ZnO (P63mc), holes by r²SCAN + SOC (remark: The undoped crystal's own electrons and holes change the coefficient by 10 μV/K or more up to 10¹⁸ per cm³ at 900 K, and the second set's often at heavier doping and lower temperature too. Those values hang on the gap, and on giving electrons and holes the same relaxation time. r2SCAN usually makes a gap too narrow) => thermopower S with 1e+18 carriers/cm³ at 300 K 637 μV/K, thermopower S with 1e+19 carriers/cm³ at 300 K 440 μV/K, thermopower S with 1e+20 carriers/cm³ at 300 K 252 μV/K, thermopower S with 1e+21 carriers/cm³ at 300 K 97 μV/K
Cu2CdSiSe2S2 (Fmm2), n-type carriers by HSE06 + SOC => thermopower S with 1e+18 carriers/cm³ at 300 K -282 μV/K, thermopower S with 1e+19 carriers/cm³ at 300 K -114 μV/K, thermopower S with 1e+20 carriers/cm³ at 300 K -31 μV/K